First-principles data

Ti2NbCu12 [I4/m, No. 87], at 15 GPa / r2SCAN+SOC / density of states N(E) averaged over approximately EF ± 0.4 eV 0.496 states/eV per atom
AgAuCu3In [P-3m1, No. 164], ordered P-3m1 structure with 0% unlike-atom pairs / PBEsol / density of states N(E) averaged over approximately EF ± 0.4 eV 0.297 states/eV per atom / energy relative to the P3m1 ordering 25.43 meV atom⁻¹
HfAlB4 [P6/mmm], 2 + 2 superlattice / MN12-L / density of states N(E) averaged over approximately EF ± 0.4 eV 0.147 states/eV per atom
NiCu3 [P4/mmm, No. 123], Ni_Cu (q = 0) center (next to 12 Cu), 32 atoms/cell / PBEsol / density of states N(E) averaged over approximately EF ± 0.4 eV 0.826 states/eV per atom
V2PdCu [P4/mmm, No. 123], Ag_Cu center, 1 of 8 replaced / r²SCAN / density of states N(E) averaged over approximately EF ± 0.4 eV 0.960 states/eV per atom
ZrNb3Se8 [R-3m, No. 166], +2.4% biaxial strain parallel to (0001), zero out-of-plane strain / rev-vdW-DF2 / density of states N(E) averaged over approximately EF ± 0.4 eV 0.567 states/eV per atom / E_strained − E_unstrained 10.52 meV atom⁻¹ / mean in-plane stress (negative in compression) 3.091 GPa
Sr3Au2In7 [C2/m, No. 12] / PBEsol / density of states N(E) averaged over approximately EF ± 0.4 eV 0.416 states/eV per atom
AgNi8CuSn2 [P3m1] / vdW-DF-cx / density of states N(E) averaged over approximately EF ± 0.4 eV 1.167 states/eV per atom
Ti3Fe2In [P4/mmm, No. 123] / WC / density of states N(E) averaged over approximately EF ± 0.4 eV 0.718 states/eV per atom
Pt5Cu7 [Cm, No. 8], using the Pt5Pd7 cell parameters / r²SCAN / density of states N(E) averaged over approximately EF ± 0.4 eV 0.662 states/eV per atom
Nb3WSi2C6 [P3m1] / r²SCAN / density of states N(E) averaged over approximately EF ± 0.4 eV 0.402 states/eV per atom
DyOs2Si2 [I4/mmm, No. 139] / r²SCAN / density of states N(E) averaged over approximately EF ± 0.4 eV 1.071 states/eV per atom / spin polarization around the Fermi energy -51.70 % / highest spin moment of any atom 4.625 μ_B